formula, symmetry, method, result
PtS8Sn3, P-3m1, PET-MAD-S 1.6+D3(BJ) (machine-learned potential), shear modulus (Hill average) 25.99 GPa; Young's modulus (Hill average) 65.20 GPa; elastic constant C11 146.1 GPa; elastic constant C12 46.87 GPa; elastic constant C13 16.53 GPa; elastic constant C33 38.66 GPa
Ag2SiTe3, Imm2, MACE-MPA-0 (machine-learned potential), shear modulus (Hill average) 10.21 GPa; Young's modulus (Hill average) 27.84 GPa; Poisson's ratio (Hill average) 0.363; longitudinal speed of sound in a polycrystal 2.950 km/s; transverse speed of sound in a polycrystal 1.366 km/s; elastic Debye temperature 144.8 K